When a random alloy of Nb0.733Ti0.267C (Fm-3m) is calculated with DFT (r2SCAN), the formation energy per atom is -0.75 eV per atom.